Calculated properties

A Cu interstitial in diamond-cubic Ge (optimal growth conditions for forming the defect) was studied in r²SCAN with HSE06 band edges, where its formation energy with Fermi level in mid gap equals 2.01 eV.
FeZrSi [P4/nmm] was studied in DFT-r2SCAN, where its volume equals 16 Å³ per atom.